Zr2S3Se (space group P3m1) was studied in HSE06@PBE, where its calculated band gap equals 1.33 eV.
LiMnF4 (space group P21/c) was studied in r2SCAN+U (remark: the magnetic order is undecided), where its largest atomic moment equals 3.28 μB, its magnetisation equals 0.71 T and its lead of parallel spins over the best other order equals 0.2 meV per magnetic atom.